Calculated properties

DFT (r2SCAN) run on Ba₃AlSn₃ (C2/m) finished: bulk modulus B = 31 GPa
DFT (r2SCAN) run on BaMn2Ge2 (I4/mmm), (101) surface, ending in half a plane of Ba over Mn finished: vacuum work function = 2.08 eV
DFT-PBEsol run on WRh₂Al (I4/mmm) finished: lowest optical-branch frequency at the BZ center (negative for an imaginary mode) = 108.2 1/cm
DFT (r2SCAN) run on BaAg2GaO4 (I222) finished: total magnetic moment per atom = 0.00 Bohr magnetons per atom
GAM run on Sr₄SbBr₅ (C2/m) (remark: doubtful: it includes the strain energy of another functional's geometry) finished: formation enthalpy = -1.72 eV/atom
r2SCAN+rVV10 shifted to the HSE06 gap run on PtSe₂Br₆ (P1̄) finished: principal refractive index at 589 nm (45° from a) = 2.27, principal refractive index at 589 nm (axis inclined 12° to c) = 2.74, refractive index n at 32° from [010] (λ = 589 nm) = 3.03
r2SCAN+U run on brannerite-type MnV2O6 (C2/m) finished: formation enthalpy = -2.33 eV/atom; vs experiment: formation enthalpy = -477.9 kcal/mol (298 K, calorimetry)
DFT (r2SCAN) run on MnPd₂Au (Fm3̄m) finished: total magnetic moment per atom = 0.00 Bohr magnetons per atom
DFT (r2SCAN) run on Ti₅FeIr₄ (P4/mmm) finished: hydrostatic bulk modulus = 211 GPa
DFT (r2SCAN) run on Ca₆AgZn (I4/mmm) finished: plasma energy = 4.02 eV, √⟨v_F²⟩ = 4.62 ×10⁵ m/s, figure of merit ρ_0λ = 15.7 ×10⁻¹⁶ Ω m², plasma frequency along the direction where it is lowest = 3.98 eV, max. plasma freq. = 4.12 eV, best-axis ρλ = 14.4 ×10⁻¹⁶ Ω m²
DFT (r2SCAN) run on PtCuAuZn (Pmmm) finished: average interband dielectric loss factor ε″ over the 800–2500 nm band = 29
DFT (r2SCAN) run on MnFe₆Al₃ (P2₁/m) finished: plasma energy = 3.95 eV, √⟨v_F²⟩ = 3.92 ×10⁵ m/s, figure of merit ρ_0λ = 16.1 ×10⁻¹⁶ Ω m², plasma frequency along the direction where it is lowest = 3.21 eV, max. plasma freq. = 4.42 eV, best-axis ρλ = 12.4 ×10⁻¹⁶ Ω m²